Calculated properties

cubic YSb(100)/cubic InAs(100); r2SCAN+rVV10; shortest distance across the interface: 3.01 angstrom; interface dipole: -0.38 eV
tetragonal Mo2B(101)/cubic GaSb(110); r2SCAN+rVV10; shortest distance across the interface: 2.10 angstrom; interface dipole: -0.351 eV
cubic Co2MnGa(100)/cubic BaZrO3(100); r2SCAN+rVV10; shortest distance across the interface: 1.93 angstrom; interface dipole: 0.87 eV
orthorhombic Nb2B3(010)/cubic AlP(110); r2SCAN+rVV10; shortest distance across the interface: 2.44 angstrom; interface dipole: -0.99 eV
orthorhombic V3B4(001)/cubic CdF2(110); r2SCAN+rVV10; shortest distance across the interface: 1.87 angstrom; interface dipole: 0.0918 eV
P42/mnm MoO2(001) on Pnma Sb2S3(100); r2SCAN+rVV10; shortest distance across the interface: 1.99 angstrom; interface dipole: 1.07 eV
β-W(110)/orthorhombic Sr2Ta2O7(010); r2SCAN+rVV10; shortest distance across the interface: 2.01 angstrom; interface dipole: 1.49 eV
F-43m CdSe(110) on P41212 SiO2(100); r2SCAN+rVV10; shortest distance across the interface: 2.12 angstrom
cubic C(111)/orthorhombic BaSi2O5(100); r2SCAN+rVV10; shortest distance across the interface: 3.09 angstrom
rhombohedral Ni3Se2(10-11)/orthorhombic YF3(010); r2SCAN+rVV10; shortest distance across the interface: 2.28 angstrom; interface dipole: 0.46 eV
P-62m TaN(11-20) on Pm-3m BaZrO3(100); r2SCAN+rVV10; shortest distance across the interface: 1.85 angstrom
tetragonal HfSiS(001)/anti-Ruddlesden–Popper Ca4Bi2O(001); r2SCAN+rVV10; shortest distance across the interface: 2.97 angstrom; interface dipole: 0.620 eV
γ′-Cu3Al(100)/tetragonal ScVO4(101); r2SCAN+rVV10; shortest distance across the interface: 1.89 angstrom; interface dipole: 1.21 eV
hexagonal TiB2(10-12)/cubic CrN(100); r2SCAN+rVV10; shortest distance across the interface: 1.61 angstrom; interface dipole: -0.17 eV
cubic MgSe2(100)/cubic Si(111); r2SCAN+rVV10; shortest distance across the interface: 2.27 angstrom
C2/c CaGa4O7(20-1) on Fm-3m Mg2Ge(111); r2SCAN+rVV10; shortest distance across the interface: 1.97 angstrom
cubic CaO(100)/trigonal SiO2(01-11); r2SCAN+rVV10; shortest distance across the interface: 1.64 angstrom
cubic LuMg(110)/cubic PbSe(110); r2SCAN+rVV10; shortest distance across the interface: 2.55 angstrom
I4/mmm WSi2(101) on R-3m Bi2Se3(0001); r2SCAN+rVV10; shortest distance across the interface: 2.27 angstrom; interface dipole: 0.19 eV
orthorhombic Cu2SnTe3(010)/tetragonal CuAlS2(110); r2SCAN+rVV10; shortest distance across the interface: 2.28 angstrom; interface dipole: -0.81 eV
Fm-3m NiSi2(110) on Fm-3m MgO(100); r2SCAN+rVV10; shortest distance across the interface: 3.13 angstrom; interface dipole: 0.424 eV
hexagonal Hf2S(0001)/cubic Mg2Ge(111); r2SCAN+rVV10; shortest distance across the interface: 2.82 angstrom; interface dipole: 1.66 eV
rock-salt LaBi(100)/rhombohedral BaSnF6(10-10); r2SCAN+rVV10; shortest distance across the interface: 2.19 angstrom; interface dipole: -1.00 eV
cubic LuS(100)/tetragonal Ga2AsP(001) [zincblende (100)], fit 2; r2SCAN+rVV10; shortest distance across the interface: 2.81 angstrom; interface dipole: -1.85 eV